DFT results

## ScCoSb (space group Pnma)
r2SCAN results
E_f: -0.65 eV/atom